Computed values

r2SCAN run on HfZrCo₂Zn (space group No. 44) finished: resistivity times mean free path along worst axis = 29.8 ×10⁻¹⁶ Ω m²
r²SCAN+rVV10 run on TiC(100) (Fm-3m)/K₂S₃(110) (Cmc2₁) interface finished: shortest distance across = 2.60 Å, interface dipole = 1.09 eV